Computed values

Ca3Ir3Zn [Cmcm, orthorhombic] / r2SCAN meta-GGA / enthalpy of formation: -0.49 eV atom⁻¹
Ruddlesden-Popper Ba4Zr3S10 [I4/mmm, tetragonal] / MACE-MPA-0 (machine-learned potential) / enthalpy of formation: -1.84 eV atom⁻¹